NbCrPt6 (space group P4/mmm) / r²SCAN (remark: metallic, and in good metals electrons carry most of the heat) / bulk over shear modulus 2.39 / longitudinal sound speed 4.65 km/s / transverse sound speed 2.41 km/s / mean sound speed 2.70 km/s / Debye temperature 324 K / minimum lattice thermal conductivity 0.86 W/(m K)
NaAuNpSe3 (space group Cmcm, no. 63) / r²SCAN+rVV10 / mean electron mass 4.20 electron masses
MgRh3In2 (space group P-3m1, no. 164) / r²SCAN+SOC / density of states within about 0.2 eV of the Fermi level 0.241 states/eV per atom
ZnAs2O4 (space group P21/c), Cl on O's site, site 4e at 0.01 0.23 0.81 / r²SCAN+rVV10 with HSE06 band edges / unpaired electrons (charge +1) 0.00 / unpaired electrons (charge 0) 1 / unpaired electrons (charge -1) 0.00
Ba2CuZnO4 (space group P4/mmm, no. 123) / GGA-PBEsol / elastic constant C33 106.3 GPa / elastic constant C44 11.77 GPa / Poisson's ratio (Hill average) 0.342 / longitudinal speed of sound in a polycrystal 4.366 km/s / transverse speed of sound in a polycrystal 2.139 km/s / elastic Debye temperature 277.9 K
CmHBr2 (space group P6_3/mmc, no. 194) / r²SCAN+rVV10 / sizes of spin moments (with spin-orbit coupling, Cm) 6.12 μB
Sc4InBiN2 (space group P-6m2) / r²SCAN / computed band gap with spin-orbit coupling 0.00 eV
Th2SnO2 (space group I4/mmm, no. 139) / r²SCAN / shear modulus 45.1 GPa / Young's modulus 119 GPa
YMgZn5 (space group Pnma) / r²SCAN / mean Bader basin volume (Y) 16.8 Å³ / mean Bader basin volume (Mg) 6.4 Å³ / mean Bader basin volume (Zn) 19.1 Å³
Mo3RuBe8 (space group P3m1) / r²SCAN / states at the Fermi level per eV per atom of its element (Mo 4d) 0.67 / states at the Fermi level per eV per atom of its element (Ru 4d) 0.61
Na2CuAlAs2 (space group Ibam, no. 72) / r²SCAN / volume 19.6 Å³ per atom
CaBi2Cu2O4Se2 (space group I4/mmm, no. 139) / r²SCAN+rVV10 / states at Fermi level with spin-orbit coupling 0.45 per eV per atom
cubic Sc2O3, F_O-Zr_Sc / HSE / net spin moment (charge +2) 0 μB / net spin moment (charge +1) 1 μB / net spin moment (charge 0) 0 μB / net spin moment (charge -1) 1 μB / net spin moment (charge -2) 0 μB
LaRuSn (space group C2/m, no. 12) / GGA-PBEsol / density of states within about 0.4 eV of the Fermi level 0.518 states/eV per atom
Y2O2(O2) (space group C2/m, no. 12), V_Y, in equilibrium with the competing phases the host would decompose into / r²SCAN with HSE06 band edges (remark: further charges may be stable) / formation energy with Fermi level at valence band top (charge -2) 6.72 eV / formation energy with Fermi level at valence band top (charge -3) 9.10 eV
TiMoSi (space group Fmmm, no. 69) / GGA-PBEsol / lowest optical phonon at the zone centre (negative if imaginary) 145.8 cm⁻¹ / electron-phonon coupling constant λ 0.501 / electrons' mean free path at 300 K 2.822 nm